{"formula": "TlGa2PaCl8", "sg": "P2/m", "xc": "r²SCAN+rVV10", "electron density of states mass [m_e]": 25, "effective density of conduction states at 300 K [per cm³]": 3.1e+21, "distance to the next conduction band [eV]": 0.19, "hole mass [m_e]": 6.0, "hole mass within layers [m_e]": 4.9, "hole density of states mass [m_e]": 8.4}